Computed values

With DFT-r2SCAN, we obtain for Lu2TiO5 (Pnma) a bulk modulus of 156 GPa.
With PET-MAD-S 1.6 (machine-learned potential), we obtain for Li2YBiTe4 (P2/m) a bulk modulus of 31 GPa.
Calculations on NiKO<sub>2</sub> (Pbca) with r²SCAN+U yield a bulk modulus of 63 GPa.
With MEAM (force field), we obtain for Ni<sub>3</sub>Fe<sub>2</sub> (C2/m) a bulk modulus of 176 GPa.
With PET-MAD-S 1.6 (machine-learned potential), we obtain for PbLi<sub>2</sub>S<sub>3</sub> (Imm2) a bulk modulus of 32 GPa.
With DFT-r2SCAN, we obtain for monazite-type lead(II) selenate a bulk modulus of 57 GPa.
Calculations on Bi<sub>5</sub>In<sub>4</sub> (C2/m) with r²SCAN+rVV10 yield a bulk modulus of 47 GPa.
With DFT-r2SCAN, we obtain for PdLi<sub>3</sub> (Fm-3m) a bulk modulus of 38 GPa.
With DFT-r2SCAN, we obtain for Pt<sub>7</sub>ZrGe<sub>2</sub> (I4/mmm) a bulk modulus of 212 GPa.
Calculations on Zn<sub>6</sub>La<sub>2</sub>Si<sub>3</sub> (P-62m) with DFT-r2SCAN yield a bulk modulus of 87 GPa.
With DFT-PBEsol, we obtain for Cd<sub>2</sub>Mg<sub>2</sub>CsAs<sub>3</sub> (P4mm) a bulk modulus of 30 GPa.
With DFT-r2SCAN, we obtain for Ni3Pt2Cu3 (R-3m) a bulk modulus of 205 GPa.
With DFT-r2SCAN, we obtain for CoFeAlS4 (P4122) a bulk modulus of 100 GPa.
With DFT-r2SCAN, we obtain for Ca<sub>4</sub>GeP (P4/mmm) a bulk modulus of 43 GPa.
With r²SCAN+rVV10, we obtain for MgCaTe<sub>2</sub> (I4<sub>1</sub>/amd) a bulk modulus of 46 GPa.
Calculations on Y4Mg (I4/mmm) with DFT-r2SCAN yield a bulk modulus of 41 GPa.
With DFT-r2SCAN, we obtain for ordered Sc<sub>3</sub>In<sub>0.75</sub>Al<sub>0.25</sub> (P4/mmm) a bulk modulus of 66 GPa.
Calculations on Au<sub>2</sub>InSb (P2<sub>1</sub>/m) with PET-OMat-S (machine-learned potential) yield a bulk modulus of 71 GPa.
With DFT-r2SCAN, we obtain for Dy<sub>9</sub>Nd<sub>6</sub>H<sub>4</sub>O<sub>15</sub>F<sub>11</sub> (Cm) a bulk modulus of 139 GPa.
Calculations on Cd<sub>2</sub>Ge<sub>2</sub>AsP<sub>3</sub> (C2) with r²SCAN+rVV10 yield a bulk modulus of 73 GPa.
Calculations on Al<sub>5</sub>P<sub>2</sub>As<sub>2</sub>Sb (R3m) with PET-OMAD-S (machine-learned potential) yield a bulk modulus of 68 GPa.
Calculations on YIr6B5 (C2/m) with DFT-r2SCAN yield a bulk modulus of 240 GPa.
Calculations on MgSrS<sub>2</sub>O<sub>8</sub> (P-3m1) with MACE-MPA-0 (machine-learned potential) yield a bulk modulus of 52 GPa.
With DFT-r2SCAN, we obtain for CoFe<sub>2</sub>V (P4/mmm) a bulk modulus of 160 GPa.